Compound; Space group; Functional; Result
Ru2RhAl; P2/m; optB86b-vdW; "cell volume 54.77 Å³; number of atoms in the cell 4; volume per atom 13.69 Å³"
TiMnBa2O6; R3m; r2SCAN+U; "conventional cell volume (hexagonal axes, 60 atoms) 787.8 Å³; volume per atom 13.13 Å³"
BiLiO2; C2/c; r2SCAN+rVV10; unit cell volume (Z = 4) 235.5 Å³
CaBr2; Fm-3m; LAK; "volume of the unit cell 368.6 Å³; number of atoms in the cell 12"
Li2C2; Immm; HSE06; unit cell volume (Z = 2) 92.88 Å³
In5Pd6Hf; Cmmm; r²SCAN; "unit cell volume 421.0 Å³; number of atoms in the cell 24"
IrMoGe2; P21; r²SCAN; volume of the conventional unit cell (Z = 2) 121.5 Å³
SrYb2I6; P-62m; r2SCAN+rVV10; volume of the unit cell (9 atoms) 317.5 Å³
Sr3As2; Immm; r²SCAN; "volume of the unit cell 404.0 Å³; number of atoms in the cell 10; volume per atom 40.40 Å³"
InAlP2; P3m1; PBEsol; "cell volume 273.9 Å³; number of formula units Z 3"
SrCaZr2O6; I-42m; rigid-ion Morse (force field); "unit cell volume 273.9 Å³; number of atoms in the cell 20; volume per atom 13.70 Å³"
oP10-FeB4; -; PET-OMat-S (machine-learned potential); volume of the unit cell (Z = 2) 71.59 Å³
ZrHf2N2; R-3m; r²SCAN; "unit cell volume (hexagonal axes) 211.1 Å³; number of atoms in the cell 15"
WSb2; I4/mcm; HSE06; "unit cell volume 246.5 Å³; number of formula units Z 4; volume per atom 20.55 Å³"
Ge2Te3; C2/c; HSE06; "volume of the unit cell (Z = 8) 1488 Å³; volume per atom 37.19 Å³"
WCs2O2F4; Cm; HSE06+D3; "unit-cell volume 337.0 Å³; number of atoms in the cell 18"
fluorite-type Ga2Au; -; rSCAN; unit cell volume (12 atoms) 227.8 Å³
Ge2Ga2Se5; P-3m1; rev-vdW-DF2; unit cell volume (Z = 1) 200.2 Å³
AlAu8; C2/m; MACE-MPA-0 (machine-learned potential); "unit cell volume (Z = 2) 319.6 Å³; volume per atom 17.76 Å³"
antiperovskite BiCa3N; Pm-3m; PBEsol+D3(BJ); "cell volume 109.3 Å³; number of atoms in the cell 5; volume per atom 21.86 Å³"
CaCo2P2; I4/mmm; r²SCAN; volume of the unit cell (Z = 2) 141.7 Å³
beta-W; -; EAM (force field); volume of the unit cell (8 atoms) 122.0 Å³
VPbF6; R-3m; PBEsol; "cell volume V (hexagonal axes) 309.6 Å³; number of atoms in the cell 24; volume per atom 12.90 Å³"
Ca2BC3N3; Cm; r2SCAN+rVV10; unit cell volume (Z = 2) 263.0 Å³